DFT results

wurtzite GaAs in P63mc | PET-OMAD-S (machine-learned potential) | entropy S at T = 298.15 K 68.00 J/(mol K) [expt.: GaAs (F-43m): standard entropy 62.17 J/(mol K) (298 K)]
RhNi in P4/mmm | DFT (PBEsol) | entropy S at T = 298.15 K 60.72 J/(mol K)